First-principles data

BLYP predicts that O₂SrZn [Cmcm] has a volume of the conventional unit cell of 236.4 Å³, a number of atoms in the cell of 16 and a volume per atom of 14.77 Å³.
PBEsol gives Lu₂OSn [P4/nmm] a unit-cell volume of 160.6 Å³ and a number of formula units Z of 2.
PBE gives HfO₆Sn₂Zr [P4/mmm] a cell volume of 143.5 Å³, a number of atoms in the cell of 10 and a volume per atom of 14.35 Å³.
r2SCAN gives Li3Ga2 [R-3m] a unit cell volume (hexagonal axes) of 223.2 Å³ and a number of atoms in the cell of 15.
SevenNet-0 (machine-learned potential) predicts that WC-type NbN [P-6m2] has a cell volume (2 atoms) of 22.17 Å³.
PBEsol gives Pb2NbSnO6 [P4mm] a unit cell volume of 144.9 Å³ and a number of formula units Z of 1.
r2SCAN predicts that FeLaSi₂ [Cmcm] has a conventional cell volume of 297.6 Å³ and a number of atoms in the cell of 16.
r2SCAN gives GaKO₂ [Pbca] a cell volume of 964.5 Å³ and a number of atoms in the cell of 64.
PBEsol predicts that CGeSiZr [P3m1] has a unit-cell volume of 72.25 Å³ and a number of formula units Z of 1.
EAM (force field) gives Al₂MoW₄ [R3̄m] a unit cell volume (hexagonal axes) of 346.3 Å³ and a number of atoms in the cell of 21.
r2SCAN+D4 gives Ag₂Bi₂S₃Se [R3̄m] a volume of the unit cell (hexagonal axes) of 1086 Å³ and a number of atoms in the cell of 48.
rev-vdW-DF2 predicts that CaCl₃Li [Cmc2₁] has a volume of the conventional unit cell of 443.4 Å³ and a number of formula units Z of 4.
r2SCAN+rVV10 gives Pd2Te3S [P63mc] a volume of the unit cell of 548.6 Å³ and a number of formula units Z of 4.
LDA gives ordered Sn₀.₄Si₀.₆ [Imm2] a unit cell volume of 500.3 Å³ and a number of atoms in the cell of 20.
r2SCAN+U gives Mg₂O₄Th [P4/nmm] a conventional cell volume of 170.7 Å³, a number of formula units Z of 2 and a volume per atom of 12.19 Å³.
BEEF-vdW predicts that BiLi₂Te₄Y [P2/m] has a cell volume V (Z = 1) of 239.4 Å³.